1. cubic dicalcium silicide: r2SCAN meta-GGA volume of the conventional unit cell 368.2 Å³, number of atoms in the cell 12, volume per atom 30.68 Å³
2. SrYSnSb3 in P2_1/m, no. 11: r2SCAN meta-GGA volume of the conventional unit cell 817.4 Å³, number of formula units Z 4